| Formula | Symmetry | Method | Result |
|---|---|---|---|
| Sc2Mg3Au2Zn | P-4m2 | DFT (r2SCAN) | unit cell volume (8 atoms) 148.6 Å³ |
| Br4 Hg1 In2 Pb1 | C2/m | DFT (PBEsol) | unit cell volume (16 atoms) 499.2 Å³; volume per atom 31.20 Å³ |
| stannic oxide | P6₂22 | AM05 | unit cell volume (Z = 3) 204.8 Å³; volume per atom 22.76 Å³ |
| face-centered cubic iridium | - | PET-OMat-S (machine-learned potential) | unit cell volume (4 atoms) 58.06 Å³; volume per atom 14.51 Å³ |
| O12 Po1 Tl6 | R3̄ | DFT (r2SCAN) | unit cell volume (hexagonal axes) 798.0 Å³; number of formula units Z 3 |
| VFe5Cu2 | I4/mmm | SevenNet-0 (machine-learned potential) | unit cell volume (Z = 2) 185.7 Å³ |
| C1 Ga2 Ni6 | Fm3̄m | DFT (r2SCAN) | unit cell volume 382.7 Å³; number of formula units Z 4; volume per atom 10.63 Å³ |
| Cd2Zn3STe4 | R3m | DFT-LDA | unit cell volume (hexagonal axes, 30 atoms) 847.6 Å³; volume per atom 28.25 Å³ |